DFT-PBEsol gives monoclinic NaN₃ a cell volume V of 116.5 Å³, a number of formula units Z of 2 and a volume per atom of 14.56 Å³. DFT (r2SCAN) predicts that full-Heusler Co₂FeSi has a unit cell volume of 175.7 Å³ and a number of formula units Z of 4. DFT (r2SCAN) predicts that MgTa [Pmma] has a unit-cell volume (Z = 16) of 636.8 Å³ and a volume per atom of 19.90 Å³. DFT (r2SCAN) gives W₃Sn₂ [P3̄m1] a cell volume V of 1832 Å³, a number of formula units Z of 16 and a volume per atom of 22.90 Å³. DFT-PBEsol predicts that NaPb₂ReO₆ [Fm3̄m] has a conventional cell volume (40 atoms) of 535.5 Å³. DFT (r2SCAN) predicts that Ba₂CoSi [R3m] has a volume of the conventional unit cell (hexagonal axes) of 401.3 Å³, a number of atoms in the cell of 12 and a volume per atom of 33.44 Å³. rev-vdW-DF2 predicts that Mg3B2O2 [P-3m1] has a conventional cell volume of 200.6 Å³ and a number of atoms in the cell of 21. DFT-PBEsol gives Ca₂Pd₂Mg [Immm] a volume of the unit cell (10 atoms) of 220.8 Å³. MACE-MPA-0 (machine-learned potential) predicts that TaFe2B [Cmcm] has a unit cell volume of 178.0 Å³ and a number of atoms in the cell of 16. r2SCAN+U predicts that Na₂SrNpF₈ [I4̄m2] has a conventional cell volume (Z = 2) of 344.2 Å³ and a volume per atom of 14.34 Å³. DFT (r2SCAN) predicts that BaBe₄O₅ [C2/m] has a cell volume V (Z = 2) of 186.4 Å³. DFT (r2SCAN) gives CoAuSn₆ [R3̄] a cell volume V (hexagonal axes, 24 atoms) of 576.1 Å³. PBE+D3(BJ) gives InGaSeTe [R3m] a cell volume (hexagonal axes) of 352.5 Å³ and a number of formula units Z of 3. HSE12 predicts that Sr₂PtI [P2₁/m] has a volume of the conventional unit cell of 266.1 Å³ and a number of formula units Z of 2. SCAN predicts that L10 PdPt [P4/mmm] has a conventional cell volume (2 atoms) of 29.43 Å³. DFT (r2SCAN) predicts that Mo₂MnCo₂Ga [R3̄m] has a cell volume V (hexagonal axes, Z = 9) of 705.8 Å³. PET-OMat-S (machine-learned potential) predicts that Hf₈Au₂SiGeC₄ [Imm2] has a volume of the unit cell of 517.3 Å³ and a number of formula units Z of 2. DFT-PBEsol gives NbO2 [I41/amd] a volume of the unit cell of 142.9 Å³ and a number of formula units Z of 4. DFT (r2SCAN) predicts that Cs₂NaInBr₃Cl₃ [Fmm2] has a conventional cell volume of 1290 Å³ and a number of atoms in the cell of 40. DFT (r2SCAN) predicts that TaWNb2Si4Sb4 [I4mm] has a unit-cell volume (24 atoms) of 432.5 Å³. SevenNet-l3i5+D3(BJ) (machine-learned potential) predicts that Mg3ZnCd2S3Se3 [P31m] has a conventional cell volume (Z = 1) of 293.3 Å³. DFT (r2SCAN) predicts that Na₂NbVS₄ [P6̄m2] has a unit cell volume (8 atoms) of 137.7 Å³. hybrid DFT (HSE06) predicts that EuMn2P2 [P-3m1] (remark: doubtful) has a conventional cell volume of 110.8 Å³, a number of atoms in the cell of 5 and a volume per atom of 22.17 Å³. DFT-PBEsol predicts that InAuO [P4/mmm] has a unit cell volume of 51.26 Å³ and a number of atoms in the cell of 3. DFT (LDA) gives Cr₃N₂ [R3̄m] a volume of the unit cell (hexagonal axes) of 125.6 Å³, a number of formula units Z of 3 and a volume per atom of 8.373 Å³. hybrid DFT (HSE06) gives YAgOS [R3̄m] a unit cell volume (hexagonal axes) of 417.1 Å³ and a number of atoms in the cell of 24. DFT-PBEsol gives beta-cristobalite-type GeO₂ [I4̄2d] a cell volume of 193.4 Å³ and a number of formula units Z of 4. PET-OMAD-S (machine-learned potential) predicts that chalcopyrite AgInS₂ [I4̄2d] has a unit cell volume (16 atoms) of 382.3 Å³. DFT-PBEsol predicts that davemaoite (CaSiO₃) [Pm3̄m] has a volume of the unit cell of 45.68 Å³ and a number of atoms in the cell of 5. DFT (r2SCAN) predicts that TiTa4W3 [Pmmm] has a unit-cell volume of 135.7 Å³ and a number of atoms in the cell of 8. DFT-PBEsol gives HfCr4Zn3 [P4/mmm] (remark: not the ground state) a unit-cell volume (8 atoms) of 115.6 Å³ and a volume per atom of 14.45 Å³. r2SCAN+rVV10 gives half-Heusler LiZnAs a unit cell volume of 204.5 Å³ and a number of formula units Z of 4.